Calculated properties

formula; symmetry; system; method; result
V4Ag2SrO12; P4/nbm; O 1s photoelectron line; HSE06; binding energy from the valence band top 527.62 eV
Si2(CN2)N2; Aea2; Si 2p core level, reference: silicon, in space group 227; r2SCAN; "binding energy from the valence band top 100.32 eV; binding energy shift 1.53 eV; initial state part of the shift -0.27 eV; screening part of the shift 1.80 eV"
sphalerite ZnSe; -; Zn 2p photoelectron line, reference: zinc, in space group 194; r2SCAN; "binding energy from the valence band top 1021.18 eV; binding energy shift -0.62 eV; initial state part of the shift -1.74 eV; screening part of the shift 1.12 eV"
ZrBaO3; I4/mcm; Zr 3d photoelectron line, reference: zirconium, in space group 194; r2SCAN; "binding energy from the valence band top 179.17 eV; binding energy shift 0.37 eV; initial state part of the shift -1.86 eV; screening part of the shift 2.24 eV"
rock-salt CaO; Fm-3m; O 1s core level, reference: IrO2, in space group 136; r2SCAN; "binding energy from the valence band top 527.50 eV; binding energy shift -2.50 eV; initial state part of the shift -4.26 eV; screening part of the shift 1.75 eV"
BaNi4O8; R-3m; Ba 3d core level, reference: barium, in space group 229; r2SCAN; "binding energy from the valence band top 779.52 eV; binding energy shift -0.98 eV; initial state part of the shift -2.84 eV; screening part of the shift 1.86 eV"
AlAgSi2O6; C2/c; Ag 3d photoelectron line, reference: silver, in space group 225; r2SCAN; "binding energy from the valence band top 367.39 eV; binding energy shift -0.91 eV; initial state part of the shift -3.11 eV; screening part of the shift 2.20 eV"
GeAsSe; Pnna; Ge 3d photoelectron line, reference: germanium, in space group 227; r2SCAN; "binding energy from the valence band top 29.33 eV; binding energy shift -0.03 eV; initial state part of the shift -0.24 eV; screening part of the shift 0.21 eV"
MoInMgO4; Imma; Mg 2p3/2 photoelectron line; HSE06; binding energy from the valence band top 49.49 eV
Ag3NSeO3; R3c; Ag 3d5/2 photoelectron line; HSE06; binding energy from the valence band top 364.78 eV
LaSrAsSe; R3m; Se 3d photoelectron line, reference: 2H-NbSe2, in space group 194; r2SCAN; "binding energy from the valence band top 53.27 eV; binding energy shift 0.17 eV; initial state part of the shift -0.62 eV; screening part of the shift 0.79 eV"
La2SiO5; P21/c; O 1s core level; HSE06; binding energy from the valence band top 526.53 eV